- Ga6AuAc (P4/mmm): DFT-r2SCAN mean Bader basin volume V_Bader of Ac 25.8 Å³, mean Bader basin volume V_Bader of Au 23.6 Å³, mean Bader basin volume V_Bader of Ga 18.9 Å³
- Ti4MoRu3 (P4/mmm), neutral Mo vacancy, 32-atom cell: r2SCAN+rVV10 electronic density of states near the Fermi level (within about 0.4 eV) 0.510 states/eV per atom
- V4Cu3Se8 (Cm): DFT-r2SCAN net magnetization 0.47 μB per atom
- AlScB4 (Cmmm): DFT-r2SCAN NN B–B separation 1.68 Å, closest Al–B contact distance 2.23 Å, closest Sc–B contact distance 2.53 Å
- Mn3GeSn2 (P6/mmm), ferromagnetic (0001) planes stacked antiferromagnetically: DFT-PBEsol cell volume per atom 17.0 A^3/atom
- AgLuBa2O4 (P4/mmm), in the unit cell of Ba2ScAgO4: MACE-MPA-0+D3(BJ) (machine-learned potential) softest optical mode frequency at q = 0 (negative if unstable) 73.90 cm⁻¹
- CoSc6As2 (P-62m): DFT-r2SCAN interband part of Im ε(ω) at a photon energy of 3 eV 11, interband part of Im ε(ω) at a photon energy of 5 eV 8.4
- YbOs2 (P63/mmc), Ca substituting for Yb, 1 in 12: DFT-HSE06 electronic density of states near the Fermi level (within about 0.4 eV) 0.893 states/eV per atom
- zincblende BN, Ge_i migration, neutral charge state: DFT-r2SCAN (remark: this method missed its lab check) migration energy for three-dimensional diffusion 6.01 eV
- RaLa2FeS5 (I4/mcm): DFT-r2SCAN formation energy relative to the convex hull 0.0 meV/atom, cohesive energy E_c 5.27 eV/atom, density ρ 5.40 g/cm^3, E_form (SOC) -2.069 eV/atom
- Ba2SrCa (P4mm): DFT-PBEsol formation energy per atom 0.02 eV/atom
- Co2NiGa3 (P4/mmm), -0.5% biaxial strain in the (001) plane: DFT-PBEsol electronic density of states near the Fermi level (within about 0.2 eV) 0.514 states/eV per atom, ΔE vs. the undeformed cell 0.159 meV/atom, mean biaxial stress (tension positive) -0.462 GPa
- GeF4 (I-43m), at 2 GPa: r2SCAN+D3(BJ) cell volume per atom 13.3 A^3/atom
- VTa2C3 (P-3m1): DFT-HSE06 calculated energy band gap 0.00 eV
- TiMgCu2S4 (I-42m), substitutional Zn impurity at the Cu site (ZnCu): DFT-HSE06 (remark: further charges may be stable) E(+1/0) - E_VBM 1.39 eV, E_CBM - E(+1/0) 0.56 eV
- ZrMnAgS4 (Imma): DFT-r2SCAN critical temperature for antiferromagnetic order 161 K, T_ord (mean field) 209 K, Weiss temperature 2.5 K, magnon bandwidth 38 meV, maximum magnon velocity 12 km s⁻¹, lowest magnon velocity 8.3 km s⁻¹
- ZnMgSeS (R3m), T = 300 K: DFT-r2SCAN lattice thermal conductivity along the a axis within a single 100 nm grain 10 W/m-K, phonon thermal conductivity in the b direction inside one 100 nm grain 10 W/m-K, lattice thermal conductivity along the c axis within a single 100 nm grain 5.7 W/m-K
- MgWO6Te (R3): r2SCAN+rVV10 CBM effective mass 0.94 m₀
- NbRhO4 (P2/c): DFT-r2SCAN phonon free energy F_ph(50 K) 72 meV/atom, phonon free energy F_ph(100 K) 71 meV/atom, phonon free energy F_ph(200 K) 65 meV/atom, phonon free energy F_ph(298 K) 51 meV/atom, phonon free energy F_ph(600 K) -26 meV/atom, phonon free energy F_ph(1000 K) -182 meV/atom
- CuMnAs(100) on top of hexagonal Co(0001): r2SCAN+rVV10 interface separation energy 2.92 J m-2, minimum distance across the interface d_min 2.37 Å, ΔΦ (CuMnAs relative to Co) -0.765 eV
- NaAgMoO4 (Pnma): DFT-r2SCAN elastic modulus c44 15.9 GPa, elastic modulus c55 21.3 GPa, elastic modulus c66 16.4 GPa
- NbSnScO6 (P42nm): r2SCAN + spin-orbit coupling spin splitting of the valence band 0.00 meV, spin-splitting energy ΔE (CB) 0.00 meV
- zinc-blende GaN (F-43m), +4.5% shear strain between [110] and [001]: DFT-PBEsol ΔE vs. the undeformed cell 11.00 meV/atom, τ_shear 6.883 GPa
- Mg4Ir2GeSi (P-6m2): PBEsol + spin-orbit coupling resistivity at 300 K with current parallel to a 8.9 uOhm cm, c-axis resistivity at 300 K 180 uOhm cm
- kyanite (Al2SiO5), substitutional P impurity at the Si site (PSi), Wyckoff position 2i (0.21, 0.7, 0.07): DFT-HSE06 E(+1/-1) - E_VBM 6.17 eV, E_CBM - E(+1/-1) 1.54 eV, E(-1/-3) - E_VBM 7.18 eV, E_CBM - E(-1/-3) 0.54 eV
- Ti6CuSe2 (P-62m): DFT-r2SCAN rigidity modulus 73.6 GPa, E-modulus 188 GPa, transverse contraction ratio 0.28, density ρ 5.96 g/cm^3, bulk modulus under hydrostatic loading 139 GPa, universal anisotropy index (5G_V/G_R + K_V/K_R − 6) 0.03
- Ni9AlGe2 (P4/mmm): DFT-r2SCAN rigidity modulus 103 GPa, E-modulus 265 GPa, transverse contraction ratio 0.29, density ρ 8.81 g/cm^3, bulk modulus under hydrostatic loading 210 GPa, universal anisotropy index (5G_V/G_R + K_V/K_R − 6) 0.34
- GaCoNb (P-62m): DFT-r2SCAN (remark: metallic, and in good metals electrons carry most of the heat) K/μ 1.93, speed of longitudinal sound waves 6.11 km s⁻¹, shear wave velocity 3.38 km s⁻¹, mean sound speed 3.77 km s⁻¹, characteristic Debye temperature Θ 464 K, lower limit of lattice thermal conductivity 1.2 W/m-K
- NaTb(SO4)2·H2O (P3121), (10-10) surface, ending in O over O and O, from the bulk band edges: DFT-HSE06 (remark: 4f levels left out) CBM depth below vacuum 1.18 eV
- OsPr3I3 (P21/m): r2SCAN+rVV10 (remark: 4f levels left out) formation energy relative to the convex hull 0.0 meV/atom, density ρ 6.64 g/cm^3, E_form (SOC) -1.097 eV/atom
- La2SiO4Se (Pbcm), substitutional F impurity at the O site (FO), 8e (0.23, 0.58, 0.03): r2SCAN with HSE06 band edges E(+1/-1) - E_VBM 2.48 eV, E_CBM - E(+1/-1) 1.28 eV
- Ge0.84375Si0.15625–Si heterointerface, pseudomorphic on Si(001): HSE06 + spin-orbit coupling conduction-band offset (Si minus Ge0.84375Si0.15625) -0.314 eV, valence-band offset (Ge0.84375Si0.15625 minus Si) 0.884 eV, calculated bandgap of Ge0.84375Si0.15625 0.552 eV, calculated bandgap of Si 1.12 eV